Calculated properties

[r2SCAN meta-GGA] Zr₄SiC₂Sb (P-6m2, no. 187) (remark: metallic, and in good metals electrons carry most of the heat): bulk over shear modulus = 2.03, longitudinal sound speed = 6.15 km/s, transverse sound speed = 3.36 km/s, mean sound speed = 3.74 km/s, Debye temperature = 433 K, minimum lattice thermal conductivity = 1.1 W/(m K)
[r2SCAN+rVV10] zirconium tetrachloride (ZrCl₄) (P2/c, no. 13): bulk over shear modulus = 1.67, longitudinal sound speed = 2.89 km/s, transverse sound speed = 1.67 km/s, mean sound speed = 1.85 km/s, Debye temperature = 183 K, minimum lattice thermal conductivity = 0.38 W/(m K)
[r2SCAN meta-GGA] NaCaGeO3(OH) (P21): bulk over shear modulus = 1.99, longitudinal sound speed = 6.38 km/s, transverse sound speed = 3.50 km/s, mean sound speed = 3.90 km/s, Debye temperature = 502 K, minimum lattice thermal conductivity = 1.4 W/(m K)
[r2SCAN+rVV10] CsSmZnTe₃ (Cmcm, no. 63): bulk over shear modulus = 1.63, longitudinal sound speed = 2.69 km/s, transverse sound speed = 1.56 km/s, mean sound speed = 1.73 km/s, Debye temperature = 156 K, minimum lattice thermal conductivity = 0.29 W/(m K)